First-principles data

Task: estimate the LAK result for Al₂LaSrSi₂ [P-3m1].
Answer: conventional cell volume 145.4 Å³ and number of atoms in the cell 6

Q: What does PET-MAD-S 1.6+D3(BJ) (machine-learned potential) give for cadmium difluoride (CdF₂) [P4₂/mnm]?
A: The conventional cell volume (6 atoms) is 90.59 Å³ and the volume per atom is 15.10 Å³.